Q: What does r2SCAN give for AlCaMg [Imma]?
A: The cell volume V is 291.6 Å³ and the number of formula units Z is 4.

Task: estimate the r2SCAN result for B2FLiO3 [R3].
Answer: cell volume V (hexagonal axes, 21 atoms) 232.1 Å³

Task: estimate the MACE-MPA-0+D3(BJ) (machine-learned potential) result for AsNa10O8PTe2 [P-4m2].
Answer: cell volume V (22 atoms) 419.0 Å³ and volume per atom 19.05 Å³

Task: estimate the r2SCAN result for HfIr6Ru [P4/mmm].
Answer: cell volume V 117.9 Å³ and number of atoms in the cell 8

Task: estimate the r2SCAN+D3(BJ)-ATM result for ScAlPAs [R3m].
Answer: cell volume V (hexagonal axes, 24 atoms) 579.7 Å³ and volume per atom 24.16 Å³

Task: estimate the r2SCAN result for La5Mg6Sr [Immm].
Answer: cell volume V 775.4 Å³ and number of atoms in the cell 24

Q: What does WC give for LiCaYF6 [P3]?
A: The cell volume V (9 atoms) is 101.7 Å³.

Task: estimate the MACE-MPA-0 (machine-learned potential) result for AlHf3In2 [P4/mmm].
Answer: cell volume V 124.2 Å³ and number of atoms in the cell 6

Task: estimate the r2SCAN result for Hf2ScRu4In [P2/m].
Answer: cell volume V (16 atoms) 264.5 Å³

Q: What does WC give for BaCu2Se2 [I4/mmm]?
A: The cell volume V is 211.6 Å³ and the number of atoms in the cell is 10.

Q: What does rev-vdW-DF2 give for thallium difluorophosphate (TlPO2F2) [P-1]?
A: The cell volume V (Z = 2) is 208.9 Å³.

Q: What does r2SCAN give for Ge2MnRhSr [I-4m2]?
A: The cell volume V is 192.6 Å³ and the number of formula units Z is 2.

Q: What does r2SCAN give for Co5Ge3 [P6_3/mcm]?
A: The cell volume V (16 atoms) is 194.4 Å³.

Q: What does optPBE-vdW give for As4CaLaMg4 [C2/m]?
A: The cell volume V (20 atoms) is 483.9 Å³ and the volume per atom is 24.19 Å³.

Task: estimate the r2SCAN result for Fe9Hf2Th [R-3m].
Answer: cell volume V (hexagonal axes, Z = 3) 531.4 Å³

Task: estimate the optPBE-vdW result for MoRe2Te6 [P-6m2].
Answer: cell volume V (9 atoms) 255.1 Å³